First-principles data

Within PBEsol+DMFT, Fe2CaSi2 in Fmmm, no. 69 is found to have an electronic specific heat coefficient Cel/T of 45.115 mJ/(mol K²).
CaFePtSi2 in I-4m2 was studied in PBEsol+DMFT, where its electronic specific heat coefficient Cel/T equals 6.415 mJ/(mol K²).
Al4Nb2La in I4/mmm, no. 139 was studied in PBEsol+DMFT, where its electronic specific heat coefficient Cel/T equals 14.917 mJ/(mol K²).
Within PBEsol+DMFT, NiGeS3 in P-31m, no. 162 is found to have an electronic specific heat coefficient Cel/T of 18.755 mJ/(mol K²).
Within PBEsol+DMFT, NiMn4Ta5 in P4/mmm, no. 123 (+3% biaxial strain in the (001) plane, other dimensions held) is found to have an electronic specific heat coefficient Cel/T of 20.22 mJ/(mol K²).
Within PBEsol+DMFT, Cr3Ge in Fm-3m (+0.5% biaxial strain in the (111) plane) is found to have an electronic specific heat coefficient Cel/T of 16.256 mJ/(mol K²).
Sn8CoFe3 in P422, no. 89 was studied in PBEsol+DMFT (remark: not the ground state), where its electronic specific heat coefficient Cel/T equals 151.4 mJ/(mol K²).
Within PBEsol+DMFT, Cr2Ta3 in I4/mmm, no. 139 is found to have an electronic specific heat coefficient Cel/T of 16.525 mJ/(mol K²).